DFT results

Ni$_{5}$RhPt$_{6}$ (space group Immm) by r2SCAN with spin–orbit coupling → magnetic anisotropy constant K 4.85 MJ/m³, magnetic anisotropy ΔE 0.81 meV per magnetic atom, μ₀H_K 22 T, magnetic hardness parameter √(K/(μ₀M_s²)) 4.40, theoretical (BH)_max 63 kJ/m³, spin-only saturation magnetization μ₀M_s 0.56 T
NiIr$_{2}$Zn (space group C2/m) by DFT (r2SCAN) → net magnetic moment μ 0.32 μB/atom